Formula, Space group, Functional, Colour CIELAB (L*), Colour CIELAB (a*), Colour CIELAB (b*), Colour CIELAB (C*)
YMg4Pt15, "P4/mmm, no. 123", r2SCAN meta-GGA, 83, -4, -1, 4